DFT results

We ran rMS-RPBEl on WNb(010) surface (Cmmm, No. 65) (film 6.8 angstroms in thickness) and found that its WF is 4.6 eV.